First-principles data

compound; space group; functional; result; measured
TiNbMn4; F-43m; SevenNet-0 (machine-learned potential); "longitudinal sound speed in the polycrystalline material 5.572 km s⁻¹; polycrystalline shear wave velocity 1.953 km s⁻¹; Debye temperature from elastic wave velocities 280.8 K"; -
CuAsTe3; Cmc2_1, no. 36; r2SCAN+rVV10; bulk modulus B 52 GPa; -
MnTe; P2_1/m, no. 11; HSE06; calculated energy band gap 1.32 eV; MnTe (hexagonal, P63/mmc): optical gap = 1.35 eV (80 K, optical absorption)
Sc2PdGa; Pmma; r²SCAN; density ρ 6.03 g cm⁻³; -